Computed values

## monoclinic HfO2, Mg atom occupying a Hf lattice site paired with a N atom occupying an O lattice site (MgHf–NO)
DFT-r2SCAN results
remark: Mg_Hf–N_O(+3) has rearranged away from the named sites; the host may rearrange around N_O(+3)
binding energy Eb ((Mg_{Hf}-N_{O}) (q = +3) from Mg_{Hf} (q = 0) + N_{O} (q = +3), > 0 is attractive): 3.32 eV